At the r²SCAN+rVV10 level, SiS in Cmc21 shows a LTC in the direction of easiest heat flow at room temperature from the phonon Boltzmann equation at the r2SCAN level of 21.00 W/m-K.
According to r²SCAN, NaScHfO₄ in Pmc2₁, No. 26 has a LTC in the direction of easiest heat flow at room temperature from the phonon Boltzmann equation at the r2SCAN level of 9.92 W/m-K.
At the r²SCAN level, Hf₂Ti₃GeO₁₂ in Pc, No. 7 shows a LTC in the direction of easiest heat flow at room temperature from the phonon Boltzmann equation at the r2SCAN level of 3.42 W/m-K.
According to r²SCAN, monoclinic europium orthosilicate (temperature: 300) (remark: without scattering by spins) has a LTC in the direction of easiest heat flow at room temperature from the phonon Boltzmann equation at the r2SCAN level of 2.03 W/m-K, an average LTC at room temperature excluding isotope scattering, from r2SCAN Boltzmann transport calculations of 1.67 W/m-K, a r2SCAN phonon thermal conductivity in the a direction at room temperature from Boltzmann transport theory of 1.48 W/m-K, a κph(300 K) parallel to b from the Peierls–Boltzmann equation at the r²SCAN level of 2.03 W/m-K and a lattice contribution to the c-axis thermal conductivity at room temperature from Boltzmann transport theory at the r2SCAN level of 1.47 W/m-K.
At the r²SCAN level, Ba3ZrF10 in Cmcm shows a LTC in the direction of easiest heat flow at room temperature from the phonon Boltzmann equation at the r2SCAN level of 1.18 W/m-K.
According to r²SCAN, zincblende ruthenium carbide (temperature: 300) has a LTC in the direction of easiest heat flow at room temperature from the phonon Boltzmann equation at the r2SCAN level of 133.99 W/m-K, an average LTC at room temperature excluding isotope scattering, from r2SCAN Boltzmann transport calculations of 169.75 W/m-K, a proportion of heat-carrying phonon scattering due to four-phonon interactions in an r2SCAN BTE calculation at room temperature of 6.7 %, a phonon mean-free-path at a normalised accumulated thermal conductivity of 0.5 at room temperature (Peierls–Boltzmann equation, r²SCAN) of 206.5 nm, a r2SCAN phonon thermal conductivity in the a direction at room temperature from Boltzmann transport theory of 133.99 W/m-K and a κph(300 K) parallel to b from the Peierls–Boltzmann equation at the r²SCAN level of 133.99 W/m-K.
According to r²SCAN+rVV10, CuBeGaSe₃ in I4̄2d, No. 122 (temperature: 300) has a LTC in the direction of easiest heat flow at room temperature from the phonon Boltzmann equation at the r2SCAN level of 10.85 W/m-K, an average LTC at room temperature excluding isotope scattering, from r2SCAN Boltzmann transport calculations of 10.28 W/m-K, a proportion of heat-carrying phonon scattering due to four-phonon interactions in an r2SCAN BTE calculation at room temperature of 9.8 %, a phonon mean-free-path at a normalised accumulated thermal conductivity of 0.5 at room temperature (Peierls–Boltzmann equation, r²SCAN) of 246.9 nm, a r2SCAN phonon thermal conductivity in the a direction at room temperature from Boltzmann transport theory of 10.85 W/m-K and a κph(300 K) parallel to b from the Peierls–Boltzmann equation at the r²SCAN level of 10.85 W/m-K.
According to r²SCAN, olivine-type Mg₂SiS₄ in Pnma, No. 62 has a LTC in the direction of easiest heat flow at room temperature from the phonon Boltzmann equation at the r2SCAN level of 6.55 W/m-K and a κL(isotopically pure)/κL(natural) − 1 (r2SCAN, 300 K) of 1.87 %.
At the r²SCAN level, witherite (barium carbonate) in Pnma, No. 62 shows a LTC in the direction of easiest heat flow at room temperature from the phonon Boltzmann equation at the r2SCAN level of 2.64 W/m-K.
According to r²SCAN, ceria (CeO2) in Fm-3m has a LTC in the direction of easiest heat flow at room temperature from the phonon Boltzmann equation at the r2SCAN level of 13.94 W/m-K.